formula; space group; functional; result
CuIrMgZr; F-43m, no. 216; r2SCAN; "N_4d(EF) of Zr in states/(eV·Zr atom) 0.94; N_5d(EF) of Ir in states/(eV·Ir atom) 0.48; N_3d(EF) of Cu in states/(eV·Cu atom) 0.16"
AlNiScZn; F-43m, no. 216; r2SCAN; "N_3d(EF) of Sc in states/(eV·Sc atom) 0.69; N_3d(EF) of Ni in states/(eV·Ni atom) 0.52; N_3d(EF) of Zn in states/(eV·Zn atom) 0.018; N_3p(EF) of Al in states/(eV·Al atom) 0.32"
Mg2Au3; Fdd2; r2SCAN; N_5d(EF) of Au in states/(eV·Au atom) 0.053
Ga₂Hf₂Ru; P4/mbm, no. 127; r2SCAN; "N_5d(EF) of Hf in states/(eV·Hf atom) 0.45; N_4d(EF) of Ru in states/(eV·Ru atom) 0.48; N_4s(EF) of Ga in states/(eV·Ga atom) 0.007; N_4p(EF) of Ga in states/(eV·Ga atom) 0.11"
Al₄Mn₃Ni; P4/mmm, no. 123; r2SCAN; "N_3d(EF) of Mn in states/(eV·Mn atom) 0.54; N_3d(EF) of Ni in states/(eV·Ni atom) 0.43; N_3p(EF) of Al in states/(eV·Al atom) 0.21"
Ca2IrPt3Ga4; P-4m2; r2SCAN; "N_3d(EF) of Ca in states/(eV·Ca atom) 0.28; N_5d(EF) of Ir in states/(eV·Ir atom) 0.28; N_5d(EF) of Pt in states/(eV·Pt atom) 0.19; N_4s(EF) of Ga in states/(eV·Ga atom) 0.067; N_4p(EF) of Ga in states/(eV·Ga atom) 0.36"
AgAu₂Sr₃; Cmmm, no. 65; r2SCAN; "N_4d(EF) of Sr in states/(eV·Sr atom) 0.94; N_4d(EF) of Ag in states/(eV·Ag atom) 0.034; N_5d(EF) of Au in states/(eV·Au atom) 0.051"
Au7Zn2Al2; Imm2; r2SCAN; "N_5d(EF) of Au in states/(eV·Au atom) 0.066; N_3d(EF) of Zn in states/(eV·Zn atom) 0.006; N_3p(EF) of Al in states/(eV·Al atom) 0.33"
B₁₀IrY₂; Pbam, no. 55; r2SCAN; "N_4d(EF) of Y in states/(eV·Y atom) 0.36; N_5d(EF) of Ir in states/(eV·Ir atom) 0.29; N_2p(EF) of B in states/(eV·B atom) 0.079"
Ta2Fe5SiB2; P4/mbm; r2SCAN; "N_5d(EF) of Ta in states/(eV·Ta atom) 0.27; N_3d(EF) of Fe in states/(eV·Fe atom) 0.41; N_3p(EF) of Si in states/(eV·Si atom) 0.039; N_2p(EF) of B in states/(eV·B atom) 0.059"
Ge₃La₂Ni₄P; P4mm, no. 99; r2SCAN; "N_5d(EF) of La in states/(eV·La atom) 0.67; N_4f(EF) of La in states/(eV·La atom) 0.077; N_3d(EF) of Ni in states/(eV·Ni atom) 0.74; N_4s(EF) of Ge in states/(eV·Ge atom) 0.044; N_4p(EF) of Ge in states/(eV·Ge atom) 0.38; N_3p(EF) of P in states/(eV·P atom) 0.20"
Mg₂Sn₃; Imma, no. 74; r2SCAN; "N_5s(EF) of Sn in states/(eV·Sn atom) 0.081; N_5p(EF) of Sn in states/(eV·Sn atom) 0.45"
AlIn₅Y₆; Cmmm, no. 65; r2SCAN; "N_4d(EF) of Y in states/(eV·Y atom) 0.62; N_5s(EF) of In in states/(eV·In atom) 0.053; N_5p(EF) of In in states/(eV·In atom) 0.18; N_3p(EF) of Al in states/(eV·Al atom) 0.20"
MnSn₂Ti₆; P-62m, no. 189; r2SCAN; "N_3d(EF) of Ti in states/(eV·Ti atom) 0.74; N_3d(EF) of Mn in states/(eV·Mn atom) 0.70; N_5s(EF) of Sn in states/(eV·Sn atom) 0.010; N_5p(EF) of Sn in states/(eV·Sn atom) 0.11"
AlBaZn₁₁; C2/m, no. 12; r2SCAN; "N_5d(EF) of Ba in states/(eV·Ba atom) 0.52; N_3d(EF) of Zn in states/(eV·Zn atom) 0.005; N_3p(EF) of Al in states/(eV·Al atom) 0.26"
CrNiRh2; Pmmm; r2SCAN; "N_3d(EF) of Cr in states/(eV·Cr atom) 0.86; N_3d(EF) of Ni in states/(eV·Ni atom) 1.36; N_4d(EF) of Rh in states/(eV·Rh atom) 0.95"
FeGa₄IrY₂; Amm2, no. 38; r2SCAN; "N_4d(EF) of Y in states/(eV·Y atom) 0.60; N_3d(EF) of Fe in states/(eV·Fe atom) 1.06; N_5d(EF) of Ir in states/(eV·Ir atom) 0.43; N_4s(EF) of Ga in states/(eV·Ga atom) 0.026; N_4p(EF) of Ga in states/(eV·Ga atom) 0.25"
CoGe₂IrSr; I-4m2, no. 119; r2SCAN; "N_4d(EF) of Sr in states/(eV·Sr atom) 0.18; N_3d(EF) of Co in states/(eV·Co atom) 0.47; N_5d(EF) of Ir in states/(eV·Ir atom) 0.24; N_4s(EF) of Ge in states/(eV·Ge atom) 0.030; N_4p(EF) of Ge in states/(eV·Ge atom) 0.17"
Pd₃Se₁₂Ta₄; C2/m, no. 12; r2SCAN+rVV10; "N_4d(EF) of Pd in states/(eV·Pd atom) 0.41; N_5d(EF) of Ta in states/(eV·Ta atom) 0.48; N_4p(EF) of Se in states/(eV·Se atom) 0.27"
Ba₂Bi₃Ca₄F₂; I4/mmm, no. 139; r2SCAN+rVV10; "N_5d(EF) of Ba in states/(eV·Ba atom) 1.24; N_3d(EF) of Ca in states/(eV·Ca atom) 0.13; N_6s(EF) of Bi in states/(eV·Bi atom) 0.005; N_6p(EF) of Bi in states/(eV·Bi atom) 0.038; N_2p(EF) of F in states/(eV·F atom) 0.007"
PScTi; P4/nmm, no. 129; r2SCAN; "N_3d(EF) of Sc in states/(eV·Sc atom) 0.89; N_3d(EF) of Ti in states/(eV·Ti atom) 0.88; N_3p(EF) of P in states/(eV·P atom) 0.030"
LaNiPRhSn; P4/nmm, no. 129; r2SCAN; N_3p(EF) of P in states/(eV·P atom) 0.39
Cr₂GeTe₆Tl₂; C2/m, no. 12; r2SCAN+rVV10; N_5p(EF) of Te in states/(eV·Te atom) 0.35
GdAu; Pm-3m; r2SCAN; "N_5d(EF) of Gd in states/(eV·Gd atom) 0.65; N_4f(EF) of Gd in states/(eV·Gd atom) 0.048; N_5d(EF) of Au in states/(eV·Au atom) 0.076"
Au₃Hf; I4/mmm, no. 139; r2SCAN; "N_5d(EF) of Hf in states/(eV·Hf atom) 0.98; N_5d(EF) of Au in states/(eV·Au atom) 0.086"
LaRu2SiAs; I4mm; r2SCAN; "N_5d(EF) of La in states/(eV·La atom) 0.65; N_4f(EF) of La in states/(eV·La atom) 0.082; N_4d(EF) of Ru in states/(eV·Ru atom) 0.46; N_3p(EF) of Si in states/(eV·Si atom) 0.15; N_4s(EF) of As in states/(eV·As atom) 0.018; N_4p(EF) of As in states/(eV·As atom) 0.19"
IrLa₅Sb₂; Pnma, no. 62; r2SCAN+rVV10; "N_5d(EF) of La in states/(eV·La atom) 0.80; N_4f(EF) of La in states/(eV·La atom) 0.089; N_5d(EF) of Ir in states/(eV·Ir atom) 0.19; N_5s(EF) of Sb in states/(eV·Sb atom) 0.007; N_5p(EF) of Sb in states/(eV·Sb atom) 0.10"
Au₄Ba₂Ge₃Si; P-4m2, no. 115; r2SCAN; "N_5d(EF) of Ba in states/(eV·Ba atom) 0.42; N_5d(EF) of Au in states/(eV·Au atom) 0.13; N_4s(EF) of Ge in states/(eV·Ge atom) 0.053; N_4p(EF) of Ge in states/(eV·Ge atom) 0.55; N_3p(EF) of Si in states/(eV·Si atom) 0.44"
Ca₃Te₈Y₄; C2/m, no. 12; r2SCAN+rVV10; "N_3d(EF) of Ca in states/(eV·Ca atom) 0.19; N_4d(EF) of Y in states/(eV·Y atom) 0.74; N_5s(EF) of Te in states/(eV·Te atom) 0.002; N_5p(EF) of Te in states/(eV·Te atom) 0.046"
B₂Rh₅Ti₂Zn; P4/mbm, no. 127; r2SCAN; "N_3d(EF) of Ti in states/(eV·Ti atom) 0.48; N_4d(EF) of Rh in states/(eV·Rh atom) 0.23; N_3d(EF) of Zn in states/(eV·Zn atom) 0.004; N_2p(EF) of B in states/(eV·B atom) 0.074"
CaCu₂Ga₂; I4/mmm, no. 139; r2SCAN; "N_3d(EF) of Ca in states/(eV·Ca atom) 0.50; N_3d(EF) of Cu in states/(eV·Cu atom) 0.12; N_4s(EF) of Ga in states/(eV·Ga atom) 0.057; N_4p(EF) of Ga in states/(eV·Ga atom) 0.59"
GaMg₃Pd₄; I4/mmm, no. 139; r2SCAN; "N_4d(EF) of Pd in states/(eV·Pd atom) 0.27; N_4s(EF) of Ga in states/(eV·Ga atom) 0.092; N_4p(EF) of Ga in states/(eV·Ga atom) 0.64"